DFT results

YB2C4 (No. 65), spin-orbit: if heavy | r²SCAN | resistivity at 300 K of a square wire 8 nm wide in r2SCAN, with any correction for spin-orbit coupling 38.8 μΩ cm